Computed values

C$_{12}$H$_{11}$NO$_3$S$_2$ in #4 by r²SCAN+rVV10 → cell volume V (Z = 2) 634.5 Å³, volume per atom 10.94 Å³
NaHg$_2$AlS$_4$ in #121 by PET-OMat-S+D3(BJ) (machine-learned potential) → unit cell volume 382.0 Å³, number of formula units Z 2
KBaMo2O6 in I-4m2 by r²SCAN+U → cell volume V (Z = 2) 259.2 Å³
Cu$_2$ZnSiS$_2$Te$_2$ in #42 by PET-MAD-S 1.6 (machine-learned potential) → unit cell volume 704.9 Å³, number of formula units Z 4, volume per atom 22.03 Å³
BiSbTe$_3$ in #26 by DFT (PBE) → cell volume 738.4 Å³, number of atoms in the cell 20
UNiC$_2$ in #129 by DFT (r2SCAN) (remark: doubtful) → unit-cell volume (8 atoms) 89.91 Å³
La$_4$H$_{11}$F in #8 by DFT (PBEsol) → volume of the unit cell 377.9 Å³, number of formula units Z 2
W3GeSi5 in Fmm2 by DFT (PBE) → unit cell volume 503.7 Å³, number of atoms in the cell 36
half-Heusler MnIrSn by r²SCAN+rVV10 → volume of the conventional unit cell (12 atoms) 228.5 Å³
Nb$_5$W$_3$ in #123 by DFT (r2SCAN) → conventional cell volume 136.9 Å³, number of atoms in the cell 8
MoS$_3$ in #62 by rev-vdW-DF2 → volume of the conventional unit cell 380.6 Å³, number of formula units Z 4, volume per atom 23.79 Å³
cinnabar-type CdTe by DFT (PBE) → unit cell volume 191.6 Å³, number of atoms in the cell 6
marcasite-type NiSe$_2$ by rMS-RPBEl → unit cell volume (Z = 2) 106.8 Å³, volume per atom 17.79 Å³
body-centered cubic Ag$_3$PO$_4$ by DFT (r2SCAN) → unit cell volume 217.9 Å³, number of formula units Z 2, volume per atom 13.62 Å³
LuAuS$_2$ in #166 by hybrid DFT (HSE06) → cell volume (hexagonal axes) 307.8 Å³, number of formula units Z 3, volume per atom 25.65 Å³
Ge$_3$Si$_2$ in #44 by hybrid DFT (HSE06) → unit cell volume 433.9 Å³, number of formula units Z 4